Calculated properties

With PBE, we obtain for HoCuMnSn2 in P4/nmm a cell volume V of 211.0 Å³ and a number of atoms in the cell of 10.
Calculations on Zn5CoMo6O24 in P-4m2 with r2SCAN+U yield a volume of the conventional unit cell (Z = 1) of 1086 Å³.
Calculations on ZnZrO3 in I4/mcm with MACE-MPA-0 (machine-learned potential) yield a conventional cell volume of 260.5 Å³ and a number of formula units Z of 4.
With PBEsol, we obtain for LaPd2Sb in R-3m a unit cell volume (hexagonal axes, Z = 3) of 259.8 Å³.
Calculations on Bi3Sb3Se4Te5 in Cm with PET-OMat-S+D3(BJ) (machine-learned potential) yield a cell volume of 917.2 Å³ and a number of atoms in the cell of 30.
With PET-OMat-S (machine-learned potential), we obtain for InGaAsSb in R3m a cell volume V (hexagonal axes, 12 atoms) of 362.2 Å³ and a volume per atom of 30.19 Å³.
Calculations on Si4Ge3Sn in Cm with HSE06 yield a unit-cell volume of 375.9 Å³ and a number of formula units Z of 2.
Calculations on ZrTiAu in I4mm with r2SCAN+SOC yield a conventional cell volume (Z = 2) of 113.7 Å³ and a volume per atom of 18.95 Å³.
Calculations on CsRb2RhO4 in I-4m2 with PBEsol yield a unit cell volume of 321.9 Å³, a number of atoms in the cell of 16 and a volume per atom of 20.12 Å³.
Calculations on CSi3 in P3m1 with LDA yield a cell volume V of 57.12 Å³ and a number of atoms in the cell of 4.
Calculations on HfZrTa2Sn2 in Fmm2 with PET-OMat-S (machine-learned potential) yield a cell volume V of 508.6 Å³, a number of formula units Z of 4 and a volume per atom of 21.19 Å³.
Calculations on Hf3Ti5N8 in P2/m with PET-OMat-S (machine-learned potential) yield a unit cell volume of 167.3 Å³ and a number of formula units Z of 1.
Calculations on Pd3Hg in P63/mmc with PET-OMAD-S (machine-learned potential) yield a volume of the conventional unit cell of 125.5 Å³, a number of formula units Z of 2 and a volume per atom of 15.69 Å³.
With r²SCAN, we obtain for LaPd3Au2 in P6/mmm a unit-cell volume of 116.8 Å³ and a number of formula units Z of 1.
With optB88-vdW, we obtain for LuInTa2O8 in P2 a conventional cell volume (12 atoms) of 150.5 Å³.
Calculations on FeRh2Pb in I4/mmm with r²SCAN yield a cell volume of 125.2 Å³ and a number of formula units Z of 2.